First-principles data

Within DD-RSH-CAM, an O self-interstitial in kappa-aluminium oxide (remark: further charges may be stable) is found to have an E(0/-2) - E_VBM of 5.02 eV and an E_CBM - E(0/-2) of 4.06 eV.
Within HSE06 hybrid DFT, an Al-on-Mg substitution in Bi₂CaMg₂ (No. 164) (remark: further charges may be stable) is found to have an E(+1/-1) - E_VBM of 0.90 eV and an E_CBM - E(+1/-1) of 0.22 eV.
A N-on-S substitution in AuBaFS (No. 67) was studied in HSE06 hybrid DFT, where its E(0/-1) - E_VBM equals 1.37 eV and its E_CBM - E(0/-1) equals 0.98 eV.
Within PBE0, Si on Al's site next to a vacancy of N in wurtzite AlN (P63mc) (remark: Si_Al–v_N(+4) may not be converged) is found to have an E(+4/+2) - E_VBM of 0.90 eV.
Within HSE06 hybrid DFT, a Pm-on-Ge substitution in BaGeS₄Si (No. 11) (remark: 4f levels left out) is found to have an E(+1/0) - E_VBM of 2.80 eV, an E_CBM - E(+1/0) of 0.60 eV, an E(0/-1) - E_VBM of 3.04 eV and an E_CBM - E(0/-1) of 0.36 eV.
Within DD-RSH-CAM, N on O's site in AlSnSbO6 (P-31c) is found to have an E(+3/+2) - E_VBM of 1.12 eV, an E_CBM - E(+3/+2) of 3.86 eV, an E(0/-1) - E_VBM of 4.12 eV and an E_CBM - E(0/-1) of 0.85 eV.
A Si vacancy in BaHfO₉Si₃ (No. 188) was studied in r²SCAN with HSE06 band edges, where its E(+2/+1) - E_VBM equals 1.18 eV, its E_CBM - E(+2/+1) equals 5.30 eV, its E(+1/0) - E_VBM equals 1.48 eV, its E_CBM - E(+1/0) equals 5.00 eV, its E(0/-1) - E_VBM equals 2.63 eV and its E_CBM - E(0/-1) equals 3.85 eV.
Within HSE06 hybrid DFT, a Pt-on-Ta substitution in melt-quenched amorphous O-Ta (28.6 at.% Ta, balance O) (site-averaged) (remark: this method failed its lab check; a learned potential made the glass) is found to have an E(-3/-4) - E_VBM of 4.35 eV, an E_CBM - E(-3/-4) of 0.53 eV, an E(-1/-3) - E_VBM of 2.93 eV and an E_CBM - E(-1/-3) of 1.96 eV.
A C-on-O substitution in La₂O₄ (No. 12) (4i Wyckoff site with reduced coordinates (0.43, 0, 0.57)) was studied in HSE06 hybrid DFT, where its E(+2/+1) - E_VBM equals 1.58 eV, its E_CBM - E(+2/+1) equals 3.70 eV, its E(+1/0) - E_VBM equals 2.55 eV, its E_CBM - E(+1/0) equals 2.72 eV, its E(0/-1) - E_VBM equals 3.64 eV and its E_CBM - E(0/-1) equals 1.64 eV.
La on Hg's site in MgHg3S4 (P-43m) was studied in r²SCAN+rVV10 with HSE06 band edges, where its E(+1/0) - E_VBM equals 1.36 eV and its E_CBM - E(+1/0) equals 0.01 eV.
A Ge-on-Te antisite in alpha-germanium monotelluride (No. 160) was studied in HSE06 hybrid DFT (remark: further charges may be stable), where its E(0/-1) - E_VBM equals 0.00 eV, its E_CBM - E(0/-1) equals 0.73 eV, its E(-1/-2) - E_VBM equals 0.00 eV and its E_CBM - E(-1/-2) equals 0.73 eV.
Interstitial O in In6MoO12 (R-3) was studied in r²SCAN with HSE06 band edges, where its E(+1/0) - E_VBM equals 1.66 eV, its E_CBM - E(+1/0) equals 2.01 eV, its E(0/-2) - E_VBM equals 2.18 eV and its E_CBM - E(0/-2) equals 1.49 eV.